{"compound": "Pmmn RuB2(110) on Cmme Pb2OClF(001)", "method": "r2SCAN+rVV10", "shortest distance across [Å]": 1.43, "interface dipole [eV]": 0.36}
{"compound": "hexagonal GaN(0001)B on a hexagonal BN(0001) substrate, fit 2", "method": "r2SCAN+rVV10", "shortest distance across [Å]": 3.14}
{"compound": "Ta₂Ni(211) on a tetragonal BaTiO₃(210) substrate", "method": "r2SCAN+rVV10", "shortest distance across [Å]": 1.89, "interface dipole [eV]": 1.32}
{"compound": "Sc₅Si₃(0001) on an InSe(0001) [P6₃/mmc] substrate", "method": "r2SCAN+rVV10", "shortest distance across [Å]": 2.57, "interface dipole [eV]": -2.74}
{"compound": "P42/nmc HfO2(001) on P41212 SiO2(001)", "method": "r2SCAN+rVV10", "shortest distance across [Å]": 1.64, "interface dipole [eV]": -1.35}
{"compound": "P3221 SiO2(10-10) on Fm-3m Li2O(111)", "method": "r2SCAN+rVV10", "shortest distance across [Å]": 1.61}
{"compound": "Pm-3m ScAl3(110) on Fm-3m CaO(100)", "method": "r2SCAN+rVV10", "shortest distance across [Å]": 2.08, "interface dipole [eV]": 2.27}
{"compound": "Mo₂N(101) on a ScAlN₂(100) [wurtzite (11-20)] substrate", "method": "r2SCAN+rVV10", "shortest distance across [Å]": 1.95, "interface dipole [eV]": -0.62}
{"compound": "MoB(001) on an AlGaN₂(010) [wurtzite (10-10)] substrate", "method": "r2SCAN+rVV10", "shortest distance across [Å]": 1.51, "interface dipole [eV]": 0.151}
{"compound": "Nd(0001) on a BaMoO₄(101) substrate", "method": "r2SCAN+rVV10", "shortest distance across [Å]": 2.23, "interface dipole [eV]": 1.69}
{"compound": "SiO₂(100) [I4̄2d] on a MoSe₂(0001) substrate, fit 2", "method": "r2SCAN+rVV10", "shortest distance across [Å]": 2.54}
{"compound": "Fd-3m La2Hf2O7(110) on R3c BiAlO3(11-20)", "method": "r2SCAN+rVV10", "shortest distance across [Å]": 1.80}
{"compound": "Ta₂Ni(110) on a Si₂N₂O(010) substrate", "method": "r2SCAN+rVV10", "shortest distance across [Å]": 2.18, "interface dipole [eV]": -1.36}
{"compound": "Pnma Pd3B(010) on Cm ScAl3N4(010) [wurtzite (11-20)]", "method": "r2SCAN+rVV10", "shortest distance across [Å]": 2.10, "interface dipole [eV]": 0.65}
{"compound": "hexagonal C(0001) on a GaSb(110) substrate", "method": "r2SCAN+rVV10", "shortest distance across [Å]": 3.69, "interface dipole [eV]": -0.19}
{"compound": "hexagonal MoTe₂(0001) on a cubic C(100) substrate", "method": "r2SCAN+rVV10", "shortest distance across [Å]": 2.33}
{"compound": "NbP(101) on a BeS(110) substrate", "method": "r2SCAN+rVV10", "shortest distance across [Å]": 2.10, "interface dipole [eV]": 0.23}
{"compound": "Zn₂SnO₄(001) [spinel (100)] on a Si(100) substrate", "method": "r2SCAN+rVV10", "shortest distance across [Å]": 1.70, "interface dipole [eV]": -1.09}
{"compound": "Cu₃Au(100) on a BaO(100) substrate", "method": "r2SCAN+rVV10", "shortest distance across [Å]": 2.09, "interface dipole [eV]": 3.13}
{"compound": "Cmcm TiSi2(001) on F-43m InSb(110)", "method": "r2SCAN+rVV10", "shortest distance across [Å]": 2.57, "interface dipole [eV]": 0.37}
{"compound": "WSi₂(101) on a Ba₂TiO₄(010) substrate", "method": "r2SCAN+rVV10", "shortest distance across [Å]": 1.67, "interface dipole [eV]": 2.48}
{"compound": "ZrAl₃(001) on a BaSnO₃(110) substrate, fit 2", "method": "r2SCAN+rVV10", "shortest distance across [Å]": 1.93, "interface dipole [eV]": -0.514}
{"compound": "LaNi₂(111) on a TaNi₃(100) substrate", "method": "r2SCAN+rVV10", "shortest distance across [Å]": 2.51}
{"compound": "ScRh₃(100) on a PbSe(100) substrate", "method": "r2SCAN+rVV10", "shortest distance across [Å]": 2.37}
{"compound": "Be(101̄0) on a BiInO₃(100) substrate, fit 4", "method": "r2SCAN+rVV10", "shortest distance across [Å]": 1.57, "interface dipole [eV]": 0.661}
{"compound": "Zr₃Al₃C₅(0001) on a CrCl₃(0001) substrate", "method": "r2SCAN+rVV10", "shortest distance across [Å]": 2.23, "interface dipole [eV]": -2.83}
{"compound": "rhombohedral Ga₂O₃(101̄1) on a tetragonal GeO₂(101) substrate", "method": "r2SCAN+rVV10", "shortest distance across [Å]": 1.90}
{"compound": "NbAs(001) on a Ho₂O₃(100) substrate", "method": "r2SCAN+rVV10", "shortest distance across [Å]": 1.87, "interface dipole [eV]": 0.56}
{"compound": "V₈N(110) on a K₃Bi(101̄1) substrate", "method": "r2SCAN+rVV10", "shortest distance across [Å]": 2.80, "interface dipole [eV]": 2.39}
{"compound": "NiSi(111) on a Bi₂Te₂S(0001) substrate", "method": "r2SCAN+rVV10", "shortest distance across [Å]": 2.44}
{"compound": "LaS(100) on a GaAs(110) substrate", "method": "r2SCAN+rVV10", "shortest distance across [Å]": 2.87, "interface dipole [eV]": -2.61}
{"compound": "Fm-3m TiN(100) on Pca21 PtGeSe(010)", "method": "r2SCAN+rVV10", "shortest distance across [Å]": 2.65, "interface dipole [eV]": -2.44}